LiGdHg2Cd12S16 (Cm, No. 8) by r²SCAN+rVV10 -> volume of the conventional unit cell 1574 Å³, number of atoms in the cell 64, volume per atom 24.60 Å³
LaAgSb2 (P4/nmm, No. 129) by optB88-vdW -> cell volume 221.4 Å³, number of atoms in the cell 8
Sr2ZrTiO6 (Fm-3m, No. 225) by GGA-PBE -> volume of the conventional unit cell (40 atoms) 533.6 Å³, volume per atom 13.34 Å³
rock-salt TiN (Fm-3m) by RPBE -> volume of the conventional unit cell (8 atoms) 77.88 Å³, volume per atom 9.735 Å³